First-principles data

Formula & Symmetry & Method & Remark & Photon energy hν at the 1 per micron onset of direct absorption [eV] & Theoretical E$_{onset}$ − E$_g$ [eV] & Photon energy hν at the 10 per micron onset of direct absorption [eV] & Direct absorption coefficient at 589 nm [per μm] & Ideal solar cell efficiency for a 0.5 μm thick absorber with direct absorption only [%] \\
\hline
holmium digermanate & #92 & r²SCAN shifted to the HSE06 gap & 4f levels left out & 5.80 & 0.03 & 6.68 & 0.00 & 0.0 \\
LuHI2 & P63/mmc & r²SCAN+rVV10 shifted to the HSE06 gap & - & 4.19 & 0.52 & 4.26 & 0.00 & 0.0 \\
Rb3(B12H12)I & R-3m & r²SCAN shifted to the HSE06 gap & - & 5.93 & 0.14 & 6.81 & 0.00 & 0.0 \\
SrYAgCl$_6$ & #163 & r²SCAN+rVV10 shifted to the HSE06 gap & - & 5.41 & 0.08 & 5.58 & 0.00 & 0.0 \\
CdAl$_2$Br$_6$Cl$_2$ & #147 & r²SCAN+rVV10 shifted to the HSE06 gap & - & 4.61 & 0.25 & 4.85 & 0.00 & 0.0 \\
potassium monouranate & #139 & r²SCAN shifted to the HSE06 gap+SOC & - & 3.88 & 0.53 & 4.56 & 0.00 & 0.2 \\
Pb$_3$Ga$_3$SbSi$_2$O$_{14}$ & #150 & r²SCAN shifted to the HSE06 gap & - & 4.90 & 0.69 & 5.14 & 0.00 & 0.0 \\
Bi$_3$AlSb$_2$O$_{11}$ & #7 & r²SCAN shifted to the HSE06 gap+SOC & - & 4.03 & 0.11 & 4.45 & 0.00 & 0.0 \\